With HSE, we obtain for free holes in terbium nitride (TbN) (space group No. 225) a highest power factor over relaxation time (300 K) of 12 ×10¹⁰ W/(m K² s), a highest power factor over relaxation time (600 K) of 45 ×10¹⁰ W/(m K² s) and a highest power factor over relaxation time (900 K) of 110 ×10¹⁰ W/(m K² s).

Calculations on silver lead chloride (Ag2PbCl6) (space group No. 15) with r2SCAN+rVV10 yield a states at the Fermi level per eV per atom of its element (Ag 4d) of 0.19, a states at the Fermi level per eV per atom of its element (Pb 6s) of 0.008, a states at the Fermi level per eV per atom of its element (Pb 6p) of 0.008 and a states at the Fermi level per eV per atom of its element (Cl 3p) of 0.13.

With r²SCAN, we obtain for niobium manganese germanide (NbMnGe) (space group No. 62) a states at the Fermi level of 0.51 per eV per atom.

Calculations on C12H10Cu2N4O8 (space group No. 14) with r2SCAN+rVV10 yield an exfoliation energy of 24.7 meV/Å², an exfoliation energy of 30 meV/atom, a layer ionisation energy of 5.30 eV and a layer electron affinity of 3.67 eV.